Computed values

Q: What does r²SCAN give for CrU2Se6 (P21/c)?
A: The energy above hull (E_hull) is 44 meV/atom, the energy of cohesion is 4.54 eV per atom, the total DOS at the Fermi energy is 0.42 per eV per atom, the band-structure Sommerfeld coefficient γ_band is 9.00 mJ/(mol K²), the mass per unit volume is 7.85 g/cc and the E_form (SOC) is -1.260 eV per atom.

Q: What does r²SCAN give for Ta15W (Pm-3m)?
A: The energy above hull (E_hull) is 13 meV/atom, the energy of cohesion is 7.97 eV per atom, the total DOS at the Fermi energy is 1.20 per eV per atom, the band-structure Sommerfeld coefficient γ_band is 45.1 mJ/(mol K²), the mass per unit volume is 16.82 g/cc and the E_form (SOC) is -0.010 eV per atom.

Task: estimate the r2SCAN+rVV10 result for LiH2F3 (Pnma).
Answer: phonon entropy Sph(50 K) 4.8 J/(mol K), phonon entropy Sph(100 K) 23.4 J/(mol K), phonon entropy Sph(200 K) 63.6 J/(mol K), phonon entropy Sph(298 K) 96.6 J/(mol K), phonon entropy Sph(600 K) 169.8 J/(mol K) and phonon entropy Sph(1000 K) 233.4 J/(mol K)

Task: estimate the r²SCAN result for LaRhSi (P21/c).
Answer: energy above hull (E_hull) 22 meV/atom, energy of cohesion 5.71 eV per atom, total DOS at the Fermi energy 0.30 per eV per atom, band-structure Sommerfeld coefficient γ_band 2.10 mJ/(mol K²) and mass per unit volume 7.00 g/cc

Q: What does r2SCAN, quasi-harmonic to first order, at constant pressure, with the electrons' part, if any give for ZrO2 (P42/nmc)?
A: The heat capacity at constant pressure at 300 K (r2SCAN) is 57.9 J/(mol K).
Experiment gives it a heat capacity of 51.6 J/(mol K) (tetragonal, ceramic, 298 K).

Q: What does r²SCAN give for Ca2LaAg3 (P4/mmm)?
A: The energy above hull (E_hull) is 28 meV/atom, the energy of cohesion is 3.06 eV per atom, the total DOS at the Fermi energy is 0.83 per eV per atom, the band-structure Sommerfeld coefficient γ_band is 11.70 mJ/(mol K²) and the mass per unit volume is 5.79 g/cc.

Q: What does r²SCAN give for TiCrCu4Al2 (P4/mmm)?
A: The energy above hull (E_hull) is 61 meV/atom, the energy of cohesion is 4.07 eV per atom, the total DOS at the Fermi energy is 0.33 per eV per atom, the band-structure Sommerfeld coefficient γ_band is 6.32 mJ/(mol K²) and the mass per unit volume is 6.38 g/cc.

Q: What does r²SCAN give for NiRhZnGa (F-43m)?
A: The energy above hull (E_hull) is 34 meV/atom, the energy of cohesion is 4.08 eV per atom, the total DOS at the Fermi energy is 0.51 per eV per atom, the band-structure Sommerfeld coefficient γ_band is 4.80 mJ/(mol K²) and the mass per unit volume is 9.75 g/cc.

Q: What does r²SCAN give for Mn4ZnC2As (P-6m2)?
A: The energy above hull (E_hull) is 148 meV/atom, the energy of cohesion is 4.11 eV per atom, the total DOS at the Fermi energy is 0.27 per eV per atom, the band-structure Sommerfeld coefficient γ_band is 5.04 mJ/(mol K²) and the mass per unit volume is 7.02 g/cc.

Q: What does r²SCAN give for VNi6Zn (P4/mmm)?
A: The energy above hull (E_hull) is 0.0 meV/atom, the energy of cohesion is 4.46 eV per atom, the total DOS at the Fermi energy is 0.60 per eV per atom, the band-structure Sommerfeld coefficient γ_band is 11.28 mJ/(mol K²) and the mass per unit volume is 8.94 g/cc.

Q: What does PET-MAD, harmonic, at constant volume, on a structure that the potential relaxed and DFT didn't give for Sr2WO4S (P-1)?
A: The constant-volume heat capacity CV at 298 K (MLIP, harmonic approximation) is 162.4 J/(mol K).

Task: estimate the r2SCAN+rVV10 result for La6AsP2Te3 (C2/m).
Answer: energy above hull (E_hull) 0.0 meV/atom, energy of cohesion 5.50 eV per atom, total DOS at the Fermi energy 0.43 per eV per atom, band-structure Sommerfeld coefficient γ_band 12.1 mJ/(mol K²), mass per unit volume 6.07 g/cc and E_form (SOC) -1.910 eV per atom

Q: What does r²SCAN give for Co2MnGe (P4/mmm)?
A: The energy above hull (E_hull) is 72 meV/atom, the energy of cohesion is 4.34 eV per atom, the total DOS at the Fermi energy is 0.32 per eV per atom, the band-structure Sommerfeld coefficient γ_band is 3.04 mJ/(mol K²) and the mass per unit volume is 8.79 g/cc.

Task: estimate the r²SCAN result for ordered ScGa2.5Al0.5 (Pbam).
Answer: energy above hull (E_hull) 0.0 meV/atom, energy of cohesion 3.74 eV per atom, total DOS at the Fermi energy 0.40 per eV per atom, band-structure Sommerfeld coefficient γ_band 3.76 mJ/(mol K²) and mass per unit volume 5.73 g/cc

Q: What does r²SCAN give for Sr2Ir3ZnSb4 (P-4m2)?
A: The energy above hull (E_hull) is 99 meV/atom, the energy of cohesion is 4.22 eV per atom, the total DOS at the Fermi energy is 0.43 per eV per atom, the band-structure Sommerfeld coefficient γ_band is 10.2 mJ/(mol K²), the mass per unit volume is 9.55 g/cc and the E_form (SOC) is -0.539 eV per atom.

Task: estimate the r²SCAN result for La4NiSn3 (Pmm2).
Answer: energy above hull (E_hull) 135 meV/atom, energy of cohesion 4.46 eV per atom, total DOS at the Fermi energy 0.76 per eV per atom, band-structure Sommerfeld coefficient γ_band 14.40 mJ/(mol K²), mass per unit volume 6.65 g/cc and E_form (SOC) -0.695 eV per atom